Calculations on ordered In0.5Al0.5S in C2/c, no. 15 with r²SCAN+rVV10 yield a conventional cell volume of 1570 Å³ and a number of atoms in the cell of 64.
With DFT-r2SCAN, we obtain for Fe13Pb2 in P-1, no. 2 a conventional cell volume (Z = 1) of 201.2 Å³.
With PET-OMat-S (machine-learned potential), we obtain for LaGaAs in I-4m2 a conventional cell volume (Z = 4) of 290.6 Å³ and a volume per atom of 24.21 Å³.
Calculations on C3Si2 in I-4m2, no. 119 with GFN1-xTB (tight binding) yield a conventional cell volume (20 atoms) of 200.4 Å³ and a volume per atom of 10.02 Å³.